First-principles data

Lu4Ni2PbGe4 in C2/m
functional: r2SCAN meta-GGA
surface energy for the energetically favored orientation and termination: 0.67 J m⁻²
work function ϕ of the energetically favoured termination of the easiest-to-form crystal face: 3.99 eV

Am(OH)$_2$Cl in P2$_1$/m
functional: HSE06 hybrid DFT
computed minimum vertical gap between the valence and conduction bands: 3.40 eV